First-principles data

Bi1 N1 Sn1 Y4 (Cmcm, No. 63) | r2SCAN+rVV10 | Drude plasma energy ħΩ_p 2.50 eV | r.m.s. Fermi speed 3.80 ×10⁵ m/s | bulk resistivity × electron mean free path 31.6 ×10⁻¹⁶ Ω m² | minimum plasma frequency 2.19 eV | largest principal plasma frequency 2.64 eV | ρλ product along the best axis 29.1 ×10⁻¹⁶ Ω m²
Cd2 Tb1 (P6/mmm, No. 191) | r²SCAN | Drude plasma energy ħΩ_p 5.19 eV | r.m.s. Fermi speed 6.40 ×10⁵ m/s | bulk resistivity × electron mean free path 12.3 ×10⁻¹⁶ Ω m² | minimum plasma frequency 4.57 eV | largest principal plasma frequency 6.25 eV | ρλ product along the best axis 8.30 ×10⁻¹⁶ Ω m²